First-principles data

Q: What does PBEsol+DMFT give for FeNi$_2$Te$_4$ (iron nickel telluride) (C2/m) (ε$_{biax}$ = +3% in the (001) plane, all other strains zero)?
A: The largest long-lived d-shell local moment in the paramagnetic state is 1.732 μ_B, the maximum instantaneous local moment of a d shell is 2.283 μ_B and the m*/m$_{band}$ is 2.442.

Q: What does r2SCAN give for KScTe$_2$O$_8$ (C2/c)?
A: The formation energy relative to the convex hull is 0.0 meV per atom, the atomisation energy per atom is 4.49 eV atom⁻¹, the mass per unit volume is 5.25 g/cm³ and the formation energy with SOC is -1.795 eV atom⁻¹.

Task: estimate the r2SCAN result for CuIn$_3$P$_2$S$_2$ (P$\bar{4}$m2) (at a temperature of 600 K).
Answer: lattice thermal conductivity (κ$_l$) along [100] 3.6 W/(m·K), lattice thermal conductivity along the b axis 3.6 W/(m·K) and c-axis lattice thermal conductivity 2.8 W/(m·K)

Task: estimate the r2SCAN result for ScPd$_2$Al intermetallic (P4/mmm).
Answer: plasma energy ħω_p 5.90 eV, Fermi velocity v$_F$ (rms) 6.71 ×10⁵ m/s, interconnect figure of merit ρλ 9.84 ×10⁻¹⁶ Ω m², ħω_p,min 5.77 eV, maximum plasma frequency 6.16 eV and product of bulk resistivity and mean free path (ρ$_{0λ}$) along the optimal axis 8.50 ×10⁻¹⁶ Ω m²

Task: estimate the r2SCAN result for Na2EuP4O12 (P4/nbm).
Answer: atomic volume 12.7 Å³ per atom

Task: estimate the r2SCAN+rVV10 result for La$_4$RhPtBr$_2$ (lanthanum rhodium platinum bromide) (P2/m).
Answer: Fermi-level DOS projected onto La 5d orbitals (per eV per La atom) 0.85, Fermi-level DOS projected onto La 4f orbitals (per eV per La atom) 0.11, Fermi-level DOS projected onto Rh 4d orbitals (per eV per Rh atom) 0.062, Fermi-level DOS projected onto Pt 5d orbitals (per eV per Pt atom) 0.037 and Fermi-level DOS projected onto Br 4p orbitals (per eV per Br atom) 0.038

Task: estimate the PBEsol result for Ag4TeSe2 (P1) (+2% uniaxial strain along [100], other dimensions held).
Answer: avg. NN distance r$_{NN}$ 2.590 Å, shortest Te nearest-neighbour distance 2.678 Å and longest center-to-vertex distance in the Te coordination polyhedron 2.963 Å

Task: estimate the r2SCAN result for MgRhSn$_2$ intermetallic (P2$_1$/c).
Answer: mass per unit volume 7.39 g/cm³, ΔE vs. competing phases 112 meV per atom, atomisation energy per atom 3.71 eV atom⁻¹ and density of states at the Fermi level 0.38 per eV per atom

Task: estimate the HSE06+SOC result for tetradymite-type Sb$_2$Te$_2$Se (R$\bar{3}$m).
Answer: relaxation-time-normalized electrical conductivity of the undoped crystal parallel to the a axis at 600 K 0.55 ×10¹⁸ per Ω m s, relaxation-time-normalized electrical conductivity of the undoped crystal parallel to the a axis at 900 K 1.6 ×10¹⁸ per Ω m s, intrinsic c-axis conductivity normalised by the relaxation time τ at 600 K 0.20 ×10¹⁸ per Ω m s and intrinsic c-axis conductivity normalised by the relaxation time τ at 900 K 0.56 ×10¹⁸ per Ω m s

Q: What does PBEsol give for Mg$_3$TaRh$_4$ intermetallic (R$\bar{3}$m) (remark: without LO-TO splitting)?
A: The ω$_{max}$(Γ) is 321 cm-1.

Task: estimate the HSE06 with independent particles result for Ba$_3$SeO$_6$ (R$\bar{3}$).
Answer: Abbe number from the HSE06 band structure 43.2, ε$_∞$ (HSE06-IPA) 3.64 and α$_{HSE06}$(193 nm) 22.63 per μm

Task: estimate the r2SCAN result for La2ScAlS6 (P21/c) (at 300 K).
Answer: lattice thermal conductivity 2.4 W/(m·K), phonon thermal conductivity of the isotopically pure crystal 2.4 W/(m·K), phonon thermal conductivity for a grain size of 100 nm 1.8 W/(m·K), lattice thermal diffusivity (D$_{lat}$) 1.4 mm²/s, constant-volume volumetric heat capacity ρc_v 1.74 MJ/(m³ K) and heat-capacity-weighted anharmonic linewidth-to-frequency ratio in percent 2.6